r²SCAN gives the (101̄2) face of hexagonal NiCeGe (P6₃/mmc) a work function of 3.2 eV. MVS gives a two-dimensional structure of orthorhombic AgS₂ (Fmmm) (3 layers) a work function of 5.7 eV. HSE06 predicts that the (101̄0) face of hexagonal AlFe₃Y₂ (P6₃/mmc) (4.5 Å film) has a work function of 2.6 eV. r²SCAN gives the (100) face of orthorhombic Ga₅Cu₂La (Immm) a work function of 4.1 eV. PBEsol gives a (0001) slab of CoRu₄ (about 11 Å thick ({111} on the underlying cubic axes), with Ir for the outermost Ru) a work function of 5.4 eV. PBEsol predicts that the (110) face of cubic InSrBa (F4̄3m) (11.5 Å film) has a work function of 2.8 eV. r2SCAN+rVV10 predicts that the (001) face of orthorhombic Bi₄Ag₄Ba₃ (Immm) (outermost layer Ba, subsurface 2 Ag) has a work function of 2.0 eV. r²SCAN gives the (011) face of orthorhombic GaCoMg (Imma) a work function of 3.3 eV. r²SCAN predicts that the (001) face of orthorhombic Mn₂Sc (Cmcm) (outermost layer Mn, subsurface Sc) has a work function of 3.4 eV. r²SCAN gives the (501) surface of Zr4Co4Si7 (I4/mmm) (no spin) a work function of 4.2 eV. r2SCAN+rVV10 gives the (112) surface of Cu2HgSnTe4 (I-42m) (ending in 2 Te over 2 Te and Cu2HgSn) a work function of 5.6 eV. r2SCAN+rVV10 gives the (0001) face of trigonal Bi₈Se₇ (P3̄m1) (outermost layer Se, subsurface Bi, Se, Bi, Se, Bi, Bi, Se, Bi, Se, Bi, Se, Bi, Bi, Se, Bi, Se, Bi, Se, Se, Bi, Se, Bi, Se, Bi, Bi, Se, Bi, Se, Bi, Se, Bi, Bi, Se, Bi, Se, Bi, Se and Bi) a work function of 5.0 eV. r²SCAN gives the (112̄0) face of rhombohedral ZnRh₂Ba₂ (R3̄m) (4.4 Å film) (remark: doubtful) a work function of 2.5 eV. r²SCAN predicts that the (103) surface of LaRh5Si2 (Immm) (ending in Si over 2 Rh) has a work function of 4.3 eV. HSE06 predicts that the (001) face of orthorhombic Rh₃TiZr₂ (Immm) (21.9 Å film) has a work function of 4.0 eV. r2SCAN+rVV10 gives the (101̄4) face of rhombohedral Sc₂CS (R3̄m) a work function of 4.1 eV.